* CoNi3Si2 (space group P21/m), double counting: fixed, bands: r2scan, kelvin: 600: r2SCAN+DMFT at 600 K with a fixed double counting, paramagnetic DMFT spectral gap in the paramagnetic state 0.0 eV, m*/m_DFT from DMFT 1.28, γ_DMFT per f.u. 5.3 mJ/(mol K²), largest screened local moment along one axis from paramagnetic DMFT 0.10 μB, maximum root-mean-square z component of the instantaneous local moment in DMFT 1.32 μB
* ZrNbMoMn3 (space group P6_3mc), double counting: fixed, bands: r2scan, kelvin: 600: r2SCAN+DMFT at 600 K with a fixed double counting, paramagnetic DMFT spectral gap in the paramagnetic state 0.0 eV, largest screened local moment along one axis from paramagnetic DMFT 0.97 μB, maximum root-mean-square z component of the instantaneous local moment in DMFT 2.28 μB
* Fe3Sn (space group Pm-3m), double counting: fixed, bands: r2scan, kelvin: 600: r2SCAN+DMFT at 600 K with a fixed double counting, paramagnetic DMFT spectral gap in the paramagnetic state 0.0 eV, largest screened local moment along one axis from paramagnetic DMFT 1.91 μB, maximum root-mean-square z component of the instantaneous local moment in DMFT 2.39 μB
* Pd3Au8 (space group C2/m): r2SCAN+DMFT at 600 K with a fixed double counting, paramagnetic DMFT spectral gap in the paramagnetic state 0.0 eV, m*/m_DFT from DMFT 1.00, γ_DMFT per f.u. 6.1 mJ/(mol K²), maximum root-mean-square z component of the instantaneous local moment in DMFT 0.57 μB, largest screened local moment along one axis from paramagnetic DMFT 0.00 μB